DFT results

r2SCAN+rVV10 predicts that Ge<sub>3</sub>Se<sub>4</sub> (space group R-3m) has a modulus of elasticity in shear of 17 GPa and an E of 46 GPa.

r²SCAN predicts that Y<sub>2</sub>CdF<sub>8</sub> (space group P2<sub>1</sub>/c) has a modulus of elasticity in shear of 32 GPa and an E of 82 GPa.

r²SCAN gives Bi<sub>4</sub>Ir<sub>6</sub>O<sub>19</sub> (space group I23) a modulus of elasticity in shear of 51 GPa and an E of 134 GPa.

r²SCAN predicts that VCoNi<sub>2</sub> (space group Amm2) has a modulus of elasticity in shear of 104 GPa, an E of 270 GPa, a Poisson's coefficient ν of 0.30, a density ρ of 8.66 g/cm^3, a bulk modulus B of 219 GPa and an A<sub>U</sub> of 0.25.

r2SCAN+U gives rutile-type vanadium(II) fluoride a modulus of elasticity in shear of 29 GPa and an E of 81 GPa.

r²SCAN predicts that Li<sub>3</sub>Cd<sub>2</sub>Zn<sub>2</sub>NbS<sub>8</sub> (space group P-4) has a modulus of elasticity in shear of 17 GPa and an E of 44 GPa.

r²SCAN gives Y<sub>4</sub>N<sub>2</sub>SeS<sub>2</sub> (space group C2/m) a modulus of elasticity in shear of 45.2 GPa, an E of 114 GPa, a Poisson's coefficient ν of 0.26, a density ρ of 4.44 g/cm^3, a bulk modulus B of 78.8 GPa and an A<sub>U</sub> of 0.48.

r2SCAN+rVV10 gives SrCa3Se4 (space group P4/mmm) a modulus of elasticity in shear of 35.1 GPa, an E of 85.9 GPa, a Poisson's coefficient ν of 0.22, a density ρ of 4.03 g/cm^3, a bulk modulus B of 51.7 GPa and an A<sub>U</sub> of 0.48.